Simulation summary

* IrGe2 (Pnnm): r2SCAN+rVV10 enthalpy of formation -0.23 eV/atom
* NaLi2PdF8 (P2/m, no. 10): r²SCAN enthalpy of formation -2.20 eV/atom